DFT results

Hf2Sc2Y2RbB10O2 (No. 187)
functional: r2SCAN meta-GGA
volume of the conventional unit cell (19 atoms): 219.8 Å³

CdHg3Se2Te2 (No. 160)
functional: DFT (PBEsol)
cell volume (hexagonal axes): 755.5 Å³
number of atoms in the cell: 24

Al2Sc2YN5 (No. 12)
functional: DFT (PBEsol)
unit-cell volume (40 atoms): 430.2 Å³

Ta32SnSr7O88 (No. 149)
functional: r2SCAN meta-GGA
conventional cell volume (128 atoms): 1678 Å³
volume per atom: 13.11 Å³

EuPSe3 (No. 14)
functional: r2SCAN meta-GGA
unit cell volume (Z = 4): 530.6 Å³

V2PTe2 (No. 166)
functional: r²SCAN+rVV10
unit cell volume (hexagonal axes): 319.6 Å³
number of atoms in the cell: 15

C5H6N4O (No. 4)
functional: rVV10
remark: doubtful: the cell isn't fully relaxed
volume of the conventional unit cell (Z = 4): 567.7 Å³

Ag3Y5Ca (No. 38)
functional: r2SCAN meta-GGA
volume of the conventional unit cell (18 atoms): 500.2 Å³

SnNiLa (No. 62)
functional: DFT (PBEsol)
unit-cell volume: 258.0 Å³
number of formula units Z: 4

AlPt2Cr (No. 123)
functional: HSE06 hybrid DFT
volume of the conventional unit cell: 58.63 Å³
number of atoms in the cell: 4

InAu4Sb (No. 5)
functional: DFT (PBEsol)
unit cell volume: 246.1 Å³
number of atoms in the cell: 12

Pb2HfNbO6 (P4mm)
functional: MACE-MPA-0 (machine-learned potential)
cell volume V: 145.5 Å³
number of atoms in the cell: 10
volume per atom: 14.55 Å³

Tc2La3O10 (No. 12)
functional: r2SCAN meta-GGA
volume of the conventional unit cell (30 atoms): 397.5 Å³

double perovskite TaScBa2O6 (No. 225)
functional: MACE-MPA-0+D3(BJ) (machine-learned potential)
unit cell volume (40 atoms): 564.7 Å³
volume per atom: 14.12 Å³

MoAgO3 (No. 221)
functional: DFT (PBEsol)
volume of the conventional unit cell (5 atoms): 58.15 Å³

Ag5Si (No. 38)
functional: DFT (PBEsol)
volume of the unit cell: 194.8 Å³
number of formula units Z: 2

MgS (P63mc)
functional: r²SCAN+D3(BJ)-ATM
unit cell volume: 179.3 Å³
number of atoms in the cell: 8
volume per atom: 22.41 Å³

InB2N3 (Cm)
functional: LAK
conventional cell volume (12 atoms): 132.9 Å³

Rh2Mg3La4 (No. 10)
functional: r2SCAN meta-GGA
cell volume V: 251.3 Å³
number of atoms in the cell: 9

BaZrAs2O8 (P-3)
functional: HSE06 hybrid DFT
cell volume V: 194.5 Å³
number of formula units Z: 1
volume per atom: 16.21 Å³

AgNaO2 (No. 12)
functional: r2SCAN meta-GGA
volume of the conventional unit cell (8 atoms): 104.1 Å³

Zr3Ge3N8 (No. 174)
functional: r2SCAN meta-GGA
unit cell volume (Z = 1): 207.7 Å³

Ru2CaB2O (No. 139)
functional: r2SCAN meta-GGA
unit cell volume: 145.8 Å³
number of formula units Z: 2
volume per atom: 12.15 Å³

Bi2Te3 (R-3m)
functional: r²SCAN+D3(BJ)-ATM+SOC
conventional cell volume (hexagonal axes, Z = 3): 524.5 Å³
volume per atom: 34.97 Å³